Calculated properties

According to r2SCAN+SOC, electron transport in SrAg2Te2 in #164 has a Seebeck coefficient (1e+18 cm⁻³ doping, 300 K) of -248 μV/K, a Seebeck coefficient (1e+19 cm⁻³ doping, 300 K) of -91 μV/K and a Seebeck coefficient (1e+20 cm⁻³ doping, 300 K) of -26 μV/K.

According to HISS, Ge substituting for Nb in 2H-NbS2 in P63/mmc (1 in 8) (remark: doubtful: the cells may differ in a second way, such as a distortion that only some of them made, so their differences needn't come from the stated change) has a D(E) averaged from about 0.4 eV below to about 0.4 eV above EF of 0.369 states/eV per atom.